{"compound": "ordered Mg0.125Zn0.875O", "space_group": "Cm", "system": "conduction electrons", "method": "HSE06+SOC", "S at carrier concentration 1e+18 cm⁻³ and T = 300 K [uV/K]": -325, "S at carrier concentration 1e+19 cm⁻³ and T = 300 K [uV/K]": -145, "S at carrier concentration 1e+20 cm⁻³ and T = 300 K [uV/K]": -39}
{"compound": "LiSrBi", "space_group": "Pnma", "system": "holes", "method": "HSE06+SOC", "S at carrier concentration 1e+18 cm⁻³ and T = 300 K [uV/K]": 298, "S at carrier concentration 1e+19 cm⁻³ and T = 300 K [uV/K]": 139, "S at carrier concentration 1e+20 cm⁻³ and T = 300 K [uV/K]": 51}
{"compound": "PdSb2F12", "space_group": "P-1", "system": "conduction electrons", "method": "r2SCAN+SOC", "remark": "The undoped crystal's own electrons and holes change the coefficient by 10 μV/K or more up to 10¹⁸ per cm³ at 600 K and up to 10¹⁹ at 900 K, and the second set's often at heavier doping and lower temperature too. Those values hang on the gap, and on giving electrons and holes the same relaxation time. r2SCAN usually makes a gap too narrow. HSE06 gives these bands a gap of 2.87 eV; The electrons are so heavy that they may hop rather than move in bands, which the calculation assumes", "S at carrier concentration 1e+18 cm⁻³ and T = 300 K [uV/K]": -759, "S at carrier concentration 1e+19 cm⁻³ and T = 300 K [uV/K]": -561, "S at carrier concentration 1e+20 cm⁻³ and T = 300 K [uV/K]": -362, "S at carrier concentration 1e+21 cm⁻³ and T = 300 K [uV/K]": -159}
{"compound": "CuGaO2", "space_group": "Pna21", "system": "conduction electrons", "method": "HSE06+SOC", "S at carrier concentration 1e+18 cm⁻³ and T = 300 K [uV/K]": -401, "S at carrier concentration 1e+19 cm⁻³ and T = 300 K [uV/K]": -211, "S at carrier concentration 1e+20 cm⁻³ and T = 300 K [uV/K]": -67}
{"compound": "RhSb2", "space_group": "P21/c", "system": "electrons", "method": "HSE06+SOC", "S at carrier concentration 1e+18 cm⁻³ and T = 300 K [uV/K]": -168, "S at carrier concentration 1e+19 cm⁻³ and T = 300 K [uV/K]": -251, "S at carrier concentration 1e+20 cm⁻³ and T = 300 K [uV/K]": -142, "S at carrier concentration 1e+21 cm⁻³ and T = 300 K [uV/K]": -65}
{"compound": "BaSrAuN", "space_group": "Cmcm", "system": "conduction electrons", "method": "HSE06+SOC", "S at carrier concentration 1e+18 cm⁻³ and T = 300 K [uV/K]": -75, "S at carrier concentration 1e+19 cm⁻³ and T = 300 K [uV/K]": -247, "S at carrier concentration 1e+20 cm⁻³ and T = 300 K [uV/K]": -107}
{"compound": "Cu2ZnSnTe2Se2", "space_group": "C2", "system": "holes", "method": "HSE06+SOC", "S at carrier concentration 1e+18 cm⁻³ and T = 300 K [uV/K]": 421, "S at carrier concentration 1e+19 cm⁻³ and T = 300 K [uV/K]": 236, "S at carrier concentration 1e+20 cm⁻³ and T = 300 K [uV/K]": 100, "S at carrier concentration 1e+21 cm⁻³ and T = 300 K [uV/K]": 37}
{"compound": "full-Heusler Ru2TiGe", "system": "valence-band holes", "method": "HSE06+SOC", "S at carrier concentration 1e+18 cm⁻³ and T = 300 K [uV/K]": 390, "S at carrier concentration 1e+19 cm⁻³ and T = 300 K [uV/K]": 205, "S at carrier concentration 1e+20 cm⁻³ and T = 300 K [uV/K]": 68}
{"compound": "SrLa3MgAlO8", "space_group": "Amm2", "system": "valence-band holes", "method": "HSE06+SOC", "S at carrier concentration 1e+18 cm⁻³ and T = 300 K [uV/K]": 694, "S at carrier concentration 1e+19 cm⁻³ and T = 300 K [uV/K]": 496, "S at carrier concentration 1e+20 cm⁻³ and T = 300 K [uV/K]": 300, "S at carrier concentration 1e+21 cm⁻³ and T = 300 K [uV/K]": 116}
{"compound": "CsCu2Cl3", "space_group": "Cmcm", "system": "valence-band holes", "method": "r2SCAN+SOC", "remark": "The holes are so heavy that they may hop rather than move in bands, which the calculation assumes", "S at carrier concentration 1e+18 cm⁻³ and T = 300 K [uV/K]": 748, "S at carrier concentration 1e+19 cm⁻³ and T = 300 K [uV/K]": 550, "S at carrier concentration 1e+20 cm⁻³ and T = 300 K [uV/K]": 353, "S at carrier concentration 1e+21 cm⁻³ and T = 300 K [uV/K]": 169}
{"compound": "Sr2CaAl2As4", "space_group": "C2/m", "system": "valence-band holes", "method": "r2SCAN+SOC", "remark": "The undoped crystal's own electrons and holes change the coefficient by 10 μV/K or more up to 10¹⁸ per cm³ at 600 K and up to 10¹⁹ at 900 K, and the second set's often at heavier doping and lower temperature too. Those values, of which some even have their sign reversed, hang on the gap, and on giving electrons and holes the same relaxation time. r2SCAN usually makes a gap too narrow. HSE06 gives these bands a gap of 0.78 eV", "S at carrier concentration 1e+18 cm⁻³ and T = 300 K [uV/K]": 508, "S at carrier concentration 1e+19 cm⁻³ and T = 300 K [uV/K]": 313, "S at carrier concentration 1e+20 cm⁻³ and T = 300 K [uV/K]": 141, "S at carrier concentration 1e+21 cm⁻³ and T = 300 K [uV/K]": 37}
{"compound": "AgCuGa2O4", "space_group": "P-6m2", "system": "holes", "method": "r2SCAN+SOC", "remark": "The undoped crystal's own electrons and holes change the coefficient by 10 μV/K or more up to 10¹⁹ per cm³ at 600 K and up to 10²⁰ at 900 K, and the second set's often at heavier doping and lower temperature too. Those values, of which some even have their sign reversed, hang on the gap, and on giving electrons and holes the same relaxation time. r2SCAN usually makes a gap too narrow. HSE06 gives these bands a gap of 1.64 eV", "S at carrier concentration 1e+18 cm⁻³ and T = 300 K [uV/K]": 799, "S at carrier concentration 1e+19 cm⁻³ and T = 300 K [uV/K]": 601, "S at carrier concentration 1e+20 cm⁻³ and T = 300 K [uV/K]": 402, "S at carrier concentration 1e+21 cm⁻³ and T = 300 K [uV/K]": 198}
{"compound": "LaTiGe3", "space_group": "P63/mmc", "system": "holes", "method": "HSE06+SOC", "S at carrier concentration 1e+18 cm⁻³ and T = 300 K [uV/K]": -10, "S at carrier concentration 1e+19 cm⁻³ and T = 300 K [uV/K]": -10, "S at carrier concentration 1e+20 cm⁻³ and T = 300 K [uV/K]": -9, "S at carrier concentration 1e+21 cm⁻³ and T = 300 K [uV/K]": 1}
{"compound": "ordered BaSe0.75S0.25", "space_group": "R-3m", "system": "conduction electrons", "method": "HSE06+SOC", "S at carrier concentration 1e+18 cm⁻³ and T = 300 K [uV/K]": -494, "S at carrier concentration 1e+19 cm⁻³ and T = 300 K [uV/K]": -298, "S at carrier concentration 1e+20 cm⁻³ and T = 300 K [uV/K]": -124}
{"compound": "BaPtF6", "space_group": "R-3m", "system": "valence-band holes", "method": "r2SCAN+SOC", "remark": "The holes are so heavy that they may hop rather than move in bands, which the calculation assumes", "S at carrier concentration 1e+18 cm⁻³ and T = 300 K [uV/K]": 822, "S at carrier concentration 1e+19 cm⁻³ and T = 300 K [uV/K]": 623, "S at carrier concentration 1e+20 cm⁻³ and T = 300 K [uV/K]": 425, "S at carrier concentration 1e+21 cm⁻³ and T = 300 K [uV/K]": 224}
{"compound": "AlGeTe3", "space_group": "P-31m", "system": "conduction electrons", "method": "r2SCAN+SOC", "remark": "The undoped crystal's own electrons and holes change the coefficient by 10 μV/K or more up to 10¹⁸ per cm³ at 900 K, and the second set's often at heavier doping and lower temperature too. Those values hang on the gap, and on giving electrons and holes the same relaxation time. r2SCAN usually makes a gap too narrow. HSE06 gives these bands a gap of 1.39 eV", "S at carrier concentration 1e+18 cm⁻³ and T = 300 K [uV/K]": -513, "S at carrier concentration 1e+19 cm⁻³ and T = 300 K [uV/K]": -322, "S at carrier concentration 1e+20 cm⁻³ and T = 300 K [uV/K]": -175, "S at carrier concentration 1e+21 cm⁻³ and T = 300 K [uV/K]": -64}
{"compound": "MgSnO3", "space_group": "R3c", "system": "holes", "method": "r2SCAN+SOC", "S at carrier concentration 1e+18 cm⁻³ and T = 300 K [uV/K]": 764, "S at carrier concentration 1e+19 cm⁻³ and T = 300 K [uV/K]": 565, "S at carrier concentration 1e+20 cm⁻³ and T = 300 K [uV/K]": 368, "S at carrier concentration 1e+21 cm⁻³ and T = 300 K [uV/K]": 182}
{"compound": "Ba2Cu2TeSF2", "space_group": "P4mm", "system": "conduction electrons", "method": "HSE06+SOC", "S at carrier concentration 1e+18 cm⁻³ and T = 300 K [uV/K]": -401, "S at carrier concentration 1e+19 cm⁻³ and T = 300 K [uV/K]": -211, "S at carrier concentration 1e+20 cm⁻³ and T = 300 K [uV/K]": -70, "S at carrier concentration 1e+21 cm⁻³ and T = 300 K [uV/K]": -39}
{"compound": "BaLaAuSeS2", "space_group": "Cmcm", "system": "valence-band holes", "method": "HSE06+SOC", "S at carrier concentration 1e+18 cm⁻³ and T = 300 K [uV/K]": 499, "S at carrier concentration 1e+19 cm⁻³ and T = 300 K [uV/K]": 307, "S at carrier concentration 1e+20 cm⁻³ and T = 300 K [uV/K]": 154, "S at carrier concentration 1e+21 cm⁻³ and T = 300 K [uV/K]": 58}
{"compound": "Sr2CaSe3", "space_group": "P-3m1", "system": "holes", "method": "r2SCAN+SOC", "S at carrier concentration 1e+18 cm⁻³ and T = 300 K [uV/K]": 496, "S at carrier concentration 1e+19 cm⁻³ and T = 300 K [uV/K]": 301, "S at carrier concentration 1e+20 cm⁻³ and T = 300 K [uV/K]": 128}
{"compound": "Al4C2SeS", "space_group": "I-4", "system": "valence-band holes", "method": "HSE06+SOC", "S at carrier concentration 1e+18 cm⁻³ and T = 300 K [uV/K]": 577, "S at carrier concentration 1e+19 cm⁻³ and T = 300 K [uV/K]": 383, "S at carrier concentration 1e+20 cm⁻³ and T = 300 K [uV/K]": 210, "S at carrier concentration 1e+21 cm⁻³ and T = 300 K [uV/K]": 90}
{"compound": "Na2HPO3", "space_group": "P21/c", "system": "electrons", "method": "r2SCAN+SOC", "S at carrier concentration 1e+18 cm⁻³ and T = 300 K [uV/K]": -603, "S at carrier concentration 1e+19 cm⁻³ and T = 300 K [uV/K]": -405, "S at carrier concentration 1e+20 cm⁻³ and T = 300 K [uV/K]": -212, "S at carrier concentration 1e+21 cm⁻³ and T = 300 K [uV/K]": -55}
{"compound": "Ba2GaSbO", "space_group": "P21/m", "system": "valence-band holes", "method": "r2SCAN+SOC", "remark": "The undoped crystal's own electrons and holes change the coefficient by 10 μV/K or more up to 10¹⁹ per cm³ at 600 K and up to 10²⁰ at 900 K, and the second set's often at heavier doping and lower temperature too. Those values, of which some even have their sign reversed, hang on the gap, and on giving electrons and holes the same relaxation time. r2SCAN usually makes a gap too narrow. HSE06 gives these bands a gap of 0.51 eV", "S at carrier concentration 1e+18 cm⁻³ and T = 300 K [uV/K]": 513, "S at carrier concentration 1e+19 cm⁻³ and T = 300 K [uV/K]": 318, "S at carrier concentration 1e+20 cm⁻³ and T = 300 K [uV/K]": 137, "S at carrier concentration 1e+21 cm⁻³ and T = 300 K [uV/K]": 26}
{"compound": "BaBiBS4", "space_group": "C2/m", "system": "conduction electrons", "method": "r2SCAN+SOC", "S at carrier concentration 1e+18 cm⁻³ and T = 300 K [uV/K]": -649, "S at carrier concentration 1e+19 cm⁻³ and T = 300 K [uV/K]": -450, "S at carrier concentration 1e+20 cm⁻³ and T = 300 K [uV/K]": -252, "S at carrier concentration 1e+21 cm⁻³ and T = 300 K [uV/K]": -74}
{"compound": "Li3PrBi2", "space_group": "P-3m1", "system": "valence-band holes", "method": "HSE06", "S at carrier concentration 1e+18 cm⁻³ and T = 300 K [uV/K]": -4, "S at carrier concentration 1e+19 cm⁻³ and T = 300 K [uV/K]": 36, "S at carrier concentration 1e+20 cm⁻³ and T = 300 K [uV/K]": 44}
{"compound": "HgAsP", "space_group": "P3m1", "system": "conduction electrons", "method": "HSE06+SOC", "S at carrier concentration 1e+18 cm⁻³ and T = 300 K [uV/K]": -410, "S at carrier concentration 1e+19 cm⁻³ and T = 300 K [uV/K]": -219, "S at carrier concentration 1e+20 cm⁻³ and T = 300 K [uV/K]": -72, "S at carrier concentration 1e+21 cm⁻³ and T = 300 K [uV/K]": -31}
{"compound": "Cu2CdGeS4", "space_group": "I-42m", "system": "conduction electrons", "method": "HSE06+SOC", "S at carrier concentration 1e+18 cm⁻³ and T = 300 K [uV/K]": -276, "S at carrier concentration 1e+19 cm⁻³ and T = 300 K [uV/K]": -109, "S at carrier concentration 1e+20 cm⁻³ and T = 300 K [uV/K]": -30}
{"compound": "Cd2OTe", "space_group": "I-42d", "system": "conduction electrons", "method": "HSE06+SOC", "S at carrier concentration 1e+18 cm⁻³ and T = 300 K [uV/K]": -190, "S at carrier concentration 1e+19 cm⁻³ and T = 300 K [uV/K]": -61}
{"compound": "ZrS3", "space_group": "Cmcm", "system": "conduction electrons", "method": "r2SCAN+SOC", "S at carrier concentration 1e+18 cm⁻³ and T = 300 K [uV/K]": -506, "S at carrier concentration 1e+19 cm⁻³ and T = 300 K [uV/K]": -311, "S at carrier concentration 1e+20 cm⁻³ and T = 300 K [uV/K]": -135, "S at carrier concentration 1e+21 cm⁻³ and T = 300 K [uV/K]": -37}
{"compound": "RbC4N5", "space_group": "P21/c", "system": "valence-band holes", "method": "HSE06+SOC", "remark": "The holes are so heavy that they may hop rather than move in bands, which the calculation assumes", "S at carrier concentration 1e+18 cm⁻³ and T = 300 K [uV/K]": 733, "S at carrier concentration 1e+19 cm⁻³ and T = 300 K [uV/K]": 534, "S at carrier concentration 1e+20 cm⁻³ and T = 300 K [uV/K]": 336, "S at carrier concentration 1e+21 cm⁻³ and T = 300 K [uV/K]": 135}
{"compound": "CaAg6F8", "space_group": "R-3", "system": "valence-band holes", "method": "r2SCAN+SOC", "remark": "The undoped crystal's own electrons and holes change the coefficient by 10 μV/K or more up to 10¹⁸ per cm³ at 600 K and up to 10¹⁹ at 900 K, and the second set's often at heavier doping and lower temperature too. Those values, of which some even have their sign reversed, hang on the gap, and on giving electrons and holes the same relaxation time. r2SCAN usually makes a gap too narrow. HSE06 gives these bands a gap of 2.36 eV; The holes are so heavy that they may hop rather than move in bands, which the calculation assumes", "S at carrier concentration 1e+18 cm⁻³ and T = 300 K [uV/K]": 790, "S at carrier concentration 1e+19 cm⁻³ and T = 300 K [uV/K]": 592, "S at carrier concentration 1e+20 cm⁻³ and T = 300 K [uV/K]": 393, "S at carrier concentration 1e+21 cm⁻³ and T = 300 K [uV/K]": 194}
{"compound": "CdZn2Se3", "space_group": "Cc", "system": "holes", "method": "r2SCAN+SOC", "S at carrier concentration 1e+18 cm⁻³ and T = 300 K [uV/K]": 504, "S at carrier concentration 1e+19 cm⁻³ and T = 300 K [uV/K]": 308, "S at carrier concentration 1e+20 cm⁻³ and T = 300 K [uV/K]": 136, "S at carrier concentration 1e+21 cm⁻³ and T = 300 K [uV/K]": 48}